With r²SCAN, for the best-conducting or the mean polarisation, we obtain for TiVSiC (P-3m1) an energy ħω_pl of the lowest plasma resonance (highest-conductivity or mean polarisation) of 21.16 eV.

With r²SCAN+rVV10, for the best-conducting or the mean polarisation, we obtain for Ag2Te3S (P-3m1) an energy ħω_pl of the lowest plasma resonance (highest-conductivity or mean polarisation) of 16.99 eV.

Calculations on LiSb2Te (P-3m1) with r²SCAN, for the best-conducting or the mean polarisation yield an energy ħω_pl of the lowest plasma resonance (highest-conductivity or mean polarisation) of 4.94 eV.

Calculations on LuRh3 (Pm-3m) (wavelength: 633, thickness: 10) with PBEsol, for the best-conducting or the mean polarisation yield an energy ħω_pl of the lowest plasma resonance (highest-conductivity or mean polarisation) of 3.05 eV.

With PBEsol, for the best-conducting or the mean polarisation, we obtain for NaCaAl4 (F-43m) (wavelength: 633, thickness: 10) an energy ħω_pl of the lowest plasma resonance (highest-conductivity or mean polarisation) of 12.57 eV.

Calculations on AgTeSe (P-3m1) with r²SCAN+rVV10, for the best-conducting or the mean polarisation yield an energy ħω_pl of the lowest plasma resonance (highest-conductivity or mean polarisation) of 16.95 eV.

Calculations on Na3TiPt2 (P4/mmm) with r²SCAN, for the best-conducting or the mean polarisation yield an energy ħω_pl of the lowest plasma resonance (highest-conductivity or mean polarisation) of 9.51 eV.

Calculations on Hf3Si2 (P4/mbm) with r²SCAN, for the best-conducting or the mean polarisation (remark: above a zero of ε1 at 1.18 eV that is too damped to count) yield an energy ħω_pl of the lowest plasma resonance (highest-conductivity or mean polarisation) of 18.75 eV.

Calculations on Y3H2 (P6_3/mmc) with r²SCAN+rVV10, for the best-conducting or the mean polarisation yield an energy ħω_pl of the lowest plasma resonance (highest-conductivity or mean polarisation) of 7.37 eV.

Calculations on Sc2TiPt3 (Immm) with r²SCAN, for the best-conducting or the mean polarisation (remark: above a zero of ε1 at 2.92 eV that is too damped to count) yield an energy ħω_pl of the lowest plasma resonance (highest-conductivity or mean polarisation) of 12.24 eV.

Calculations on LuSe3 (P4/nmm) with r²SCAN+rVV10, for the best-conducting or the mean polarisation yield an energy ħω_pl of the lowest plasma resonance (highest-conductivity or mean polarisation) of 19.13 eV.

With PBEsol, for the best-conducting or the mean polarisation, we obtain for half-Heusler MgCuSb (wavelength: 250, thickness: 10) (remark: above a zero of ε1 at 0.71 eV that is too damped to count) an energy ħω_pl of the lowest plasma resonance (highest-conductivity or mean polarisation) of 14.44 eV.